Calculations on monoclinic Pb4SiO4Br4 in P21/c with r²SCAN yield a unit cell volume of 1254 Å³ and a number of atoms in the cell of 52.